Computed values

[r²SCAN+U] NiBiO3 (P-1), T = 300 K: median free path (heat carriers) = 43 nm, median speed (heat carriers) = 2.5 km/s, median lifetime (heat carriers) = 15 ps
[r2SCAN] Bi3LiO4I2 (Amm2): energy above hull = 0.0 meV/atom, cohesive energy = 3.55 eV/atom, density = 7.51 g/cm³, formation energy with spin-orbit coupling = -1.179 eV/atom
[r2SCAN] In2Sr3Ge3O12 (Ia-3d): volume = 13 Å³/atom
[r2SCAN] CoCeB4 (Cmmm): energy of formation = -0.5 eV/atom
[r²SCAN+U] Al3TiO6 (P1): density = 4.11 g/cm³, energy above competing phases = 45 meV/atom
[PET-OMat-S+D3(BJ) (machine-learned potential)] CdHg4SeTe4 (R3m) (remark: without LO-TO splitting): top optical phonon = 160 cm-1
[r2SCAN] MnYSi (P4/nmm), (103) face, Si-terminated, with Y (out of YMn), Mn (out of YMn) and Si beneath: outer atoms move out from slab middle (Si) = -0.18 Å
[r2SCAN] CuSrSe2 (Cmcm), ε_biax = -2.4% in the (001) plane: longest distance from Cu to its first shell of neighbours = 2.463 Å, strain normal to the (001) plane = 1.178 %
[r2SCAN] Al5RuMn4 (P4/m), (100) face: surface energy = 1.8 J/m2
[r²SCAN+rVV10] Ti2ZrSSe5 (Cm): mean distance from the Ti site to its 6 nearest neighbours = 2.534 Å
[r2SCAN] TbSm3O6 (R-3): hole mass (in the ab plane) = 4.3 m_e, hole mass (along c) = 16 m_e
[r²SCAN+rVV10] Mo3Te4 (01-12) [R-3]/AgCd2GaS4 (100) [Pmn21] junction: shortest distance across = 2.63 Å, interface dipole = -0.0755 eV